Calculated properties

Within r2SCAN, tetragonal V5RuFe4 in #123 (remark: doubtful) is found to have a cell volume V (Z = 1) of 127.2 Å³.
Within r2SCAN, Ba2Mg4PdPt in Pm is found to have a cell volume V of 650.4 Å³, a number of atoms in the cell of 24 and a volume per atom of 27.10 Å³.
Within r2SCAN, Sr3CaRh4Sn4 in I4mm is found to have a cell volume V of 606.9 Å³ and a number of formula units Z of 2.
Within PBEsol, orthorhombic barium peroxide in #63 is found to have a cell volume V (Z = 4) of 247.0 Å³.